First-principles data

At the DFT (r2SCAN) level, the (20-1) surface plane of Sr3Cu2Ga4 (space group No. 12) (top layer Sr, then Cu and, on the other side, top layer Cu, then Ga) shows an average surface energy of 0.89 J/m2 and an average of the principal surface stresses (mean of both faces, tension positive) of -0.1 N/m.
At the r2SCAN+rVV10 level, the (110) surface of ZnSnSbP (space group Cc) (ending in half a plane of Sb over Zn) shows an average surface energy of 0.76 J/m2, an unoccupied surface-state position below the conduction band edge of 0.44 eV and an average of the principal surface stresses (mean of both faces, tension positive) of 1.8 N/m.
At the DFT (r2SCAN) level, the (10-1) surface of Ni4Ge3Si (space group Pm) (ending in Ge over Ge and Ni and, on the other side, ending in Ge over Si) shows an average surface energy of 1.56 J/m2 and an average of the principal surface stresses (mean of both faces, tension positive) of 2.9 N/m.
At the DFT (r2SCAN) level, the (101) surface of ErCu4Al8 (space group I4/mmm) (ending in half a plane of Al over Al and Cu2Al2 and, on the other side, ending in half a plane of Al over ErCu2Al2) shows an average surface energy of 1.29 J/m2 and an average of the principal surface stresses (mean of both faces, tension positive) of 2.0 N/m.
According to DFT (r2SCAN), the (0001) surface of BaMgAu2Zn2 (space group P-3m1) (ending in AuZn over Mg and, on the other side, ending in Ba over AuZn) has an average surface energy of 0.85 J/m2 and an average of the principal surface stresses (mean of both faces, tension positive) of 0.0 N/m.
According to DFT (r2SCAN), the (010) surface of Ti3VC4 (space group Cmmm) (ending in TiVC2 over Ti2C2 and, on the other side, ending in Ti2C2 over TiVC2) has an average surface energy of 1.63 J/m2 and an average of the principal surface stresses (mean of both faces, tension positive) of 3.7 N/m.
According to DFT (r2SCAN), the (100) surface plane of Zn4Se3S (space group No. 215) (top layer half a layer of Zn, then SeS and, on the other side, top layer half a layer of Zn, then 2 Se) has an average surface energy of 0.63 J/m2 and an average of the principal surface stresses (mean of both faces, tension positive) of -0.2 N/m.
At the DFT (r2SCAN) level, the (001) surface plane of CaAuSi (space group No. 44) (top layer Ca, then 2 Au and, on the other side, top layer Ca, then 2 Si) shows an average surface energy of 1.15 J/m2 and an average of the principal surface stresses (mean of both faces, tension positive) of 1.2 N/m.
According to DFT (r2SCAN), the (0001) surface plane of Fe2Co2Ge (space group No. 166) (top layer Ge, then Co and, on the other side, top layer Co, then Fe) has an average surface energy of 2.18 J/m2 and an average of the principal surface stresses (mean of both faces, tension positive) of 1.8 N/m.
According to r2SCAN+rVV10, the (100) surface of inverse perovskite Ba3PbO (space group Pm-3m) (ending in BaPb over Ba2O and, on the other side, ending in Ba2O over BaPb) has an average surface energy of 0.75 J/m2 and an average of the principal surface stresses (mean of both faces, tension positive) of 0.8 N/m.
At the r2SCAN+rVV10 level, the (110) surface plane of InOF-1 (C16H8In2O10) (top layer 2 O, then C2H4 and, on the other side, top layer In, then 2 O) shows an average surface energy of 0.49 J/m2 and an average of the principal surface stresses (mean of both faces, tension positive) of 0.4 N/m.
According to DFT (r2SCAN), the (11-21) surface plane of LaRhIn (space group No. 189) (top layer 2 Rh, then 2 La and, on the other side, top layer RhIn, then La) has an average surface energy of 0.96 J/m2 and an average of the principal surface stresses (mean of both faces, tension positive) of 1.1 N/m.
At the DFT (r2SCAN) level, the (101) surface of CrFeCoGe (space group Imm2) (ending in Cr over Co and, on the other side, ending in Fe over Ge) shows an average surface energy of 2.01 J/m2 and an average of the principal surface stresses (mean of both faces, tension positive) of 1.3 N/m.
According to DFT (r2SCAN), the (0001) surface of TiCrC2 (space group P63/mmc) (ending in C over Cr and, on the other side, ending in Ti over C) has an average surface energy of 4.22 J/m2 and an average of the principal surface stresses (mean of both faces, tension positive) of -4.9 N/m.
At the r2SCAN+rVV10 level, the (0001) surface plane of Bi2Se (space group No. 164) (top layer Se, then Bi and, on the other side, top layer Bi, then Bi and Bi) shows an average surface energy of 0.23 J/m2 and an average of the principal surface stresses (mean of both faces, tension positive) of 0.6 N/m.
At the DFT (r2SCAN) level, the (111) surface plane of MnPtSb (space group No. 216) (top layer Sb, then Pt and, on the other side, top layer Mn, then Pt) shows an average surface energy of 1.11 J/m2 and an average of the principal surface stresses (mean of both faces, tension positive) of -0.6 N/m.
At the DFT (r2SCAN) level, the (100) surface plane of Ba2InGa4Al3 (space group No. 115) (top layer BaInGa2Al, then BaGa2Al2 and, on the other side, top layer BaGa2Al2, then BaInGa2Al) shows an average surface energy of 0.77 J/m2 and an average of the principal surface stresses (mean of both faces, tension positive) of 1.3 N/m.
At the DFT (r2SCAN) level, the (001) surface of Ca2Cu5Al5 (space group Pmmm) (ending in CaCu over Cu and, on the other side, ending in Cu over 2 Al) shows an average surface energy of 1.28 J/m2 and an average of the principal surface stresses (mean of both faces, tension positive) of 0.8 N/m.
According to r2SCAN+rVV10, the (11-1) surface plane of AuGa5Te8 (space group No. 5) (top layer 2 Te, then Ga and, on the other side, top layer 2 Te, then AuGa) has an average surface energy of 0.48 J/m2 and an average of the principal surface stresses (mean of both faces, tension positive) of 0.0 N/m.
At the DFT (r2SCAN) level, the (111) surface plane of Mn3NiN antiperovskite (top layer Mn3Ni, then N and, on the other side, top layer N, then Mn3Ni) shows an average surface energy of 1.85 J/m2 and an average of the principal surface stresses (mean of both faces, tension positive) of 0.9 N/m.
According to DFT (r2SCAN), the (001) surface plane of BaTiO3 (space group No. 20) (top layer BaO2 (out of BaO3), then Ti and, on the other side, top layer O (out of BaO3), then Ti) has an average surface energy of 1.28 J/m2 and an average of the principal surface stresses (mean of both faces, tension positive) of -0.9 N/m.